Task: estimate the r2SCAN result for glassy Ta–Hf–N (60 at.% Ta, 35 at.% Hf and 5 at.% N) (remark: a learned potential made the glass; some cells are partly ordered).
Answer: electronic DOS g(EF) 0.85 per eV per atom and bare band specific-heat coefficient γb 2.4 ×10⁻⁴ k_B/K per atom

Q: What does r2SCAN give for amorphous W48Zr38Al14 (remark: a learned potential made the glass)?
A: The electronic DOS g(EF) is 0.78 per eV per atom and the bare band specific-heat coefficient γb is 2.2 ×10⁻⁴ k_B/K per atom.

Q: What does r2SCAN+U give for RaSrCu3AmO7 (Pmm2)?
A: The electronic DOS g(EF) is 0.37 per eV per atom, the γ_band is 11.4 mJ/(mol K²), the theoretical density is 8.17 g/cm3, the ΔEf with SOC is -1.996 eV per atom and the N(EF) with SOC is 0.36 per eV per atom.

Task: estimate the r2SCAN result for a-Mo–Si (67 at.% Mo and 33 at.% Si) (remark: a learned potential made the glass; some cells are partly ordered).
Answer: electronic DOS g(EF) 0.62 per eV per atom and bare band specific-heat coefficient γb 1.8 ×10⁻⁴ k_B/K per atom